* Al2 O1 Si1(110) surface (I-42d), top layer Al, then SiO: DFT-r2SCAN outward relaxation of surface Al atoms relative to the slab center -0.48 angstrom
* La1 Pt2 Sc1 Si2(0001) surface (P-3m1), top layer half a layer of La, then PtSi: DFT-r2SCAN outward relaxation of surface La atoms relative to the slab center -0.34 angstrom
* O11 Sr1 Ta4(10-12) surface (P6_322), top layer O, then Ta2O, O and 5 O: DFT-r2SCAN outward relaxation of surface O atoms relative to the slab center -0.11 angstrom
* La2SiO5 (P21/c), (10-2) surface, ending in O over O and O: DFT-r2SCAN outward relaxation of surface O atoms relative to the slab center -0.09 angstrom
* In1 Mo1 O4(001) surface (P2_1/c), top layer O, then O and Mo: r2SCAN+U outward relaxation of surface O atoms relative to the slab center 0.06 angstrom
* B2 Ba2 Cl1 O6 Yb1(10-1) surface (P2_1/m), top layer Ba (out of BaO), then O, O (out of BaO) and B: DFT-r2SCAN outward relaxation of surface Ba atoms relative to the slab center -0.08 angstrom
* B6 Fe5(001) surface (Cmmm), top layer half a layer of Fe2B4, then Fe3B2: DFT-r2SCAN outward relaxation of surface Fe atoms relative to the slab center -0.17 angstrom